{"compound": "Mg4SSe2Te", "space_group": "C222", "method": "GGA-PBEsol", "unit cell volume [Å³]": 1285, "number of formula units Z": 6}
{"compound": "Sr2La2MgTi3O12", "space_group": "P1", "method": "r2SCAN+rVV10", "unit cell volume [Å³]": 239.2, "number of formula units Z": 1}
{"compound": "Ti2RuAl3", "space_group": "P3m1", "method": "GGA-PBEsol", "unit cell volume (Z = 1) [Å³]": 93.92}
{"compound": "SrCaPt2Ga", "space_group": "Imm2", "method": "SCAN+rVV10", "unit cell volume [Å³]": 217.7, "number of formula units Z": 2}
{"compound": "Ag2AlInO4", "space_group": "P2/m", "method": "optB86b-vdW", "unit cell volume (8 atoms) [Å³]": 103.5}
{"compound": "Mn2TcO4", "space_group": "Imma", "method": "r2SCAN+U", "unit cell volume [Å³]": 336.0, "number of formula units Z": 4, "volume per atom [Å³]": 12.00}
{"compound": "ZnIn2PbP4", "space_group": "I-42m", "method": "r²SCAN", "unit cell volume (16 atoms) [Å³]": 397.0, "volume per atom [Å³]": 24.81}
{"compound": "CaFe2F6", "space_group": "Fddd", "method": "r2SCAN+U", "unit cell volume [Å³]": 982.1, "number of formula units Z": 8, "volume per atom [Å³]": 13.64}